crystal & space group & method & remark & result \\
\hline
LiRb2SbF6 & Fm-3m, no. 225 & rVV10 & - & unit-cell volume (Z = 4) 639.0 Å³ \\
Y2Lu2S3O3 & C2 & MACE-MPA-0 (machine-learned potential) & - & conventional cell volume (Z = 2) 402.6 Å³ \\
Ta$_2$Sc$_4$BC$_3$ & P1, No. 1 & PET-OMat-S (machine-learned potential) & - & conventional cell volume 151.1 Å³; number of formula units Z 1; volume per atom 15.11 Å³ \\
ZrBaO$_3$ & I4/mcm, No. 140 & r2SCAN+rVV10 & - & volume of the conventional unit cell 295.2 Å³; number of atoms in the cell 20; volume per atom 14.76 Å³ \\
Mg3Zr4Al & P4/mmm & mBEEF & - & cell volume V 166.6 Å³; number of atoms in the cell 8; volume per atom 20.82 Å³ \\
In$_5$RuY & P4/mmm, No. 123 & r2SCAN & - & cell volume V (Z = 1) 160.1 Å³ \\
GaBNP & P$\bar{6}$m2, No. 187 & LDA & - & unit-cell volume (Z = 1) 59.00 Å³; volume per atom 14.75 Å³ \\
KAgHgS2 & C2/m & HSE06 & - & unit cell volume (20 atoms) 560.8 Å³; volume per atom 28.04 Å³ \\
SnNiO$_3$ & R3c, No. 161 & PBEsol & - & unit-cell volume (hexagonal axes, 30 atoms) 326.6 Å³ \\
Zn$_4$RuMn & Immm, No. 71 & MACE-MPA-0 (machine-learned potential) & not the ground state & unit cell volume (12 atoms) 168.3 Å³ \\
Al$_4$Ba & I4/mmm, No. 139 & r2SCAN & - & conventional cell volume (10 atoms) 236.3 Å³; volume per atom 23.63 Å³ \\
BiSbS$_3$ & Pmn2$_1$, No. 31 & r2SCAN+D4 & - & conventional cell volume 503.1 Å³; number of atoms in the cell 20 \\
Y$_2$CaTe$_3$ & P$\bar{3}$m1, No. 164 & r2SCAN & - & volume of the unit cell (Z = 1) 181.4 Å³ \\
K2TaBiO6 & Fm-3m & TM & - & volume of the unit cell (40 atoms) 547.2 Å³ \\
cubic ScPb2TaO6 & Fm-3m & PBEsol & - & unit cell volume 532.3 Å³; number of atoms in the cell 40 \\
VTa$_2$HfSi$_4$ & Pmm2, No. 25 & PET-MAD-S 1.6 (machine-learned potential) & doubtful: it relaxed to a cell whose proportions differ from the given one's by over 8% & cell volume V 124.8 Å³; number of atoms in the cell 8 \\